[r2SCAN meta-GGA] intermetallic Ca3Ti3Cu4 in Pmma: cell volume V = 1688 Å³, number of formula units Z = 8
[DFT (PBEsol)] intermetallic Ru2NiAl3 in P4/mmm: cell volume V (Z = 1) = 76.51 Å³
[PET-OMAD-S (machine-learned potential)] titanium vanadium nitride (TiV3N2) in Imma: cell volume V = 257.9 Å³, number of atoms in the cell = 24
[DFT (PBE)] BST 50/50 in R3m: cell volume V (hexagonal axes) = 386.9 Å³, number of atoms in the cell = 30
[r2SCAN+U] RhVOF4 in P21/c: cell volume V = 665.3 Å³, number of formula units Z = 8
[DFT (PBE)] intermetallic CoCu2 in Fm-3m: cell volume V (Z = 4) = 169.2 Å³
[DFT-LDA] intermetallic ScRhCuAl in F-43m: cell volume V = 228.1 Å³, number of formula units Z = 4
[r2SCAN+SOC] Ga2PSb in R3m: cell volume V (hexagonal axes) = 585.8 Å³, number of formula units Z = 6
[EAM (force field)] FeCoPtNi in P4mm: cell volume V = 46.19 Å³, number of atoms in the cell = 4
[DFT-LDA] Pd8SbP2 in C2/m: cell volume V (22 atoms) = 324.7 Å³
[MACE-MPA-0 (machine-learned potential)] tantalum selenide (Ta2Se) in P4/nmm: cell volume V (6 atoms) = 115.2 Å³
[PET-OMAD-S (machine-learned potential)] barium mercury oxide (BaHgO2) in P63/mmc: cell volume V (8 atoms) = 187.8 Å³